DFT (r2SCAN) predicts that LiSrN₂ in Pnma (remark: the magnetic order is undecided) has a net moment of 0.94 μB per formula unit.

DFT (r2SCAN) predicts that VTeSe in P3m1 (remark: the magnetic order is undecided) has a net moment of 1.3 μB per formula unit.

DFT (r2SCAN) gives La₂Co₈AlGa in Immm (remark: another spin order may be lower) a net moment of 12.39 μB per formula unit.

DFT (r2SCAN) gives CeNi₅In in P6₃/mmc a net moment of 0.67 μB per formula unit.

DFT (r2SCAN) predicts that Gd2RuCd in P4/mmm has a net moment of 14.50 μB per formula unit.

LAK predicts that CrNbCSi in R3m (remark: another spin order may be lower) has a net moment of 2.05 μB per formula unit.

DFT (r2SCAN) gives KPrTe2 in R-3m (remark: 4f moments left out) a net moment of 0.00 μB per formula unit.

DFT (r2SCAN) predicts that HfCrN₂ in P3̄m1 (remark: another spin order may be lower) has a net moment of 2.42 μB per formula unit.

r²SCAN+rVV10 gives CuTeI in P4₁22 a net moment of 0.00 μB per formula unit.

DFT (PBE) gives EuMnO2 in R-3m (remark: not the ground state) a net moment of 11.48 μB per formula unit.

DFT (r2SCAN) predicts that SrCu₂O₃ in Cmmm has a net moment of 0.00 μB per formula unit.

DFT (r2SCAN) predicts that CaAlSi in P6̄m2 has a net moment of 0.00 μB per formula unit.

DFT (PBEsol) predicts that MnFe₈Co₃Pt₄ in P4mm (remark: another spin order may be lower) has a net moment of 28.17 μB per formula unit.

DFT (r2SCAN) predicts that Cr₄Ru₈Be₃Sn in Pm3̄m (remark: another spin order may be lower) has a net moment of 3.15 μB per formula unit.

DFT (r2SCAN) predicts that CsK2AuO2 in Pnnm has a net moment of 0.00 μB per formula unit.

DFT (PBE) gives Pt₅Al₂Si in Pbam a net moment of 0.00 μB per formula unit.

r²SCAN+U predicts that Ba₂MnCrO₆ in C2/m has a net moment of 1.0 μB per formula unit.

DFT (PBE) predicts that InTh2N2 in I4/mmm has a net moment of 0.00 μB per formula unit.

DFT-LDA predicts that LiIrF₆ in R3̄ (remark: other calculations of this phase find no net moment) has a net moment of 2.0 μB per formula unit.

r²SCAN+rVV10 predicts that Nd₂MgZnAs₂O₂ in P4̄m2 (remark: 4f moments left out) has a net moment of 0.00 μB per formula unit.

r²SCAN+U gives Ba2CoF6 in I4/mmm a net moment of 0.00 μB per formula unit.

DFT (r2SCAN) gives K₂Be₃Se₄ in Ibam a net moment of 0.00 μB per formula unit.

r²SCAN+U predicts that CaMo(BO₃)₂ in C2/c has a net moment of 0.00 μB per formula unit.

HSEsol predicts that Be₃CuO₄ in Amm2 (remark: another spin order may be lower) has a net moment of 1.00 μB per formula unit.